Simulation summary

r2SCAN+rVV10 run on K₄ScNp₃Se₈ (R-3m) finished: Sc magnetic moment = 0.05 μB, Np magnetic moment = 3.73 μB
r2SCAN run on La3Co2Ni7 (R-3m) finished: formation energy per atom = -0.17 eV atom⁻¹
r2SCAN run on Fe₃Ni₃Rh₂ (Pmmm) finished: mean net atomic charge of Fe from Bader analysis = 0.52 e, mean net atomic charge of Ni from Bader analysis = -0.09 e, mean net atomic charge of Rh from Bader analysis = -0.64 e
r2SCAN run on Ag2MgSnCl6 (R3) (remark: without LO-TO splitting) finished: ω_max(Γ) = 249 1/cm
r2SCAN run on La₅Mg₄Ag₄ (I4/m) finished: bare plasma frequency ω_pl = 2.36 eV, √⟨v_F²⟩ = 2.37 ×10⁵ m/s, figure of merit ρ_0λ = 23.0 ×10⁻¹⁶ Ω m², smallest intraband plasma frequency = 2.20 eV, maximum plasma frequency = 2.66 eV, resistivity scaling figure of merit ρλ for the best axis = 19.1 ×10⁻¹⁶ Ω m²
PBEsol+DMFT run on NiCo₆Ag (P4/mmm), at 3 GPa finished: largest long-lived d-shell local moment in the paramagnetic state = 1.400 μB, largest unscreened (instantaneous) d-shell local moment = 1.791 μB, quasiparticle mass enhancement = 3.537
r2SCAN run on RbSn (I4₁/acd) finished: main component V_zz of the EFG tensor at Sn = -4.77 ×10²¹ V/m², asymmetry parameter η of the Sn EFG tensor = 0.73
r2SCAN run on Ca₈Pt₂Bi (C2/m) finished: σ_abs/V for a small spherical nanoparticle in water at λ = 400–700 nm = 31 μm²/μm³, σ_abs/V for a small spherical nanoparticle in water at λ = 700–1350 nm = 7.2 μm²/μm³